Calculated properties

Crystal, Space group, Case, Theory, Result
tetragonal La₃₂BTe₂₃, I-4, -, r²SCAN+rVV10, density 7.01 g/cc; energy relative to the most stable decomposition products 48 meV per atom; cohesion energy 5.04 eV per atom; total density of states (TDOS) at E_F 0.46 per eV per atom
rhombohedral W₂Cr₃Si, R-3m, -, DFT-r2SCAN, saturation magnetization 0.015 T; spin polarisation at the Fermi level 5 %
cubic CaF₂ (calcium fluoride), Fm-3m, F–H defect pair (Fᵢ–Hᵢ), DFT-HSE06, binding energy E_b for Fermi energy at mid-gap (> 0 is attractive) 1.48 eV; binding energy E_b for Fermi energy at the conduction band edge (> 0 is attractive) -0.35 eV; binding energy E_b for neutral pair from neutral constituents (> 0 is attractive) 5.90 eV
orthorhombic BaSrPdSi₃, Fmmm, -, DFT-r2SCAN, cell volume per atom 24.4 Å^3/atom